Calculated properties

| Compound | Symmetry | System | Functional | Remark | Result |
|---|---|---|---|---|---|
| stannite Cu2ZnGeS4 | I-42m | Sb on Ge's site, in the growth that favours it most | r²SCAN with HSE06 band edges | - | E_f(q = +1, EF = E_VBM) 0.75 eV; E_f(q = 0, EF = E_VBM) 1.50 eV; E_f(q = -1, EF = E_VBM) 2.78 eV |
| OsCr5 | P4/mmm, No. 123 | - | DFT-r2SCAN | - | unscreened Drude plasma energy 2.87 eV; minimum unscreened plasma energy over polarizations 2.28 eV; lowest plasmon excitation energy 12.80 eV; solar absorptance of an opaque sample 44 %; visible transmittance T_vis at a film thickness of 10 nm 11 %; spectral width of the indefinite-permittivity range 0.00 eV |
| Y2Ge | Imma, No. 74 | - | DFT-r2SCAN | the magnetic order is undecided | maximum atomic magnetic moment μ_max 0.06 μB; saturation magnetization 0.00 T; Fermi-level spin polarization magnitude 11 %; E(lowest non-FM order) − E(FM) 0.0 meV per magnetic atom |
| Ga2Au2S3Se | R3m, No. 160 | - | r²SCAN+D3(BJ) | - | theoretical density 6.198 g cm⁻³; mean nearest-neighbour distance 2.366 Å; a 3.856 Å; lattice parameter c 44.23 Å; ⟨dNN⟩ (Au site, 4-fold coordination) 2.454 Å |
| Ca2Cu2ZrS5 | C2/m | at 300 K | DFT-r2SCAN | - | phonon thermal conductivity in the a direction inside one 100 nm grain 0.99 W/(m·K); grain-interior phonon thermal conductivity parallel to b at 100 nm grain size 2.3 W/(m·K); κL along c in a single 100 nm grain 0.89 W/(m·K) |
| Co3Sb4O6F6 | R3, No. 146 | temperature: 300 K | r²SCAN+U | - | median mean free path (MFP) of heat-conducting phonons 6.3 nm; median vg of heat-carrying phonons 1.9 km/s; median lifetime of heat-carrying phonons 3.7 ps |
| Re2CdBa3O9 | P-3m1, No. 164 | - | DFT-r2SCAN | - | magnetic moment 0.00 μB per atom |
| PuK2Br2Cl4 | C2/m, No. 12 | - | r²SCAN+rVV10 | - | enthalpy of formation -2.10 eV per atom |
| NaSi | C2/c | at 300 K | DFT-r2SCAN | - | upper cut-off frequency enclosing 50% of the integrated spectral thermal conductivity κ(ω) 38 1/cm; upper cut-off frequency enclosing 90% of the integrated spectral thermal conductivity κ(ω) 131 1/cm |
| Ba6CeO8 | Fm-3m | - | DFT-r2SCAN | without LO-TO splitting | maximum zone-center phonon frequency (no LO-TO splitting) 507 1/cm |
| InAuEr | P-62m, No. 189 | - | DFT-r2SCAN | - | absorptive part of the interband relative permittivity at 0.5 eV 11; absorptive part of the interband relative permittivity at 0.75 eV 8.9; absorptive part of the interband relative permittivity at 1 eV 27; absorptive part of the interband relative permittivity at 1.25 eV 43; absorptive part of the interband relative permittivity at 1.5 eV 40; absorptive part of the interband relative permittivity at 2 eV 19 |
| MgLa4Te7 | Cm, No. 8 | - | r²SCAN+rVV10 | - | bulk modulus 45 GPa |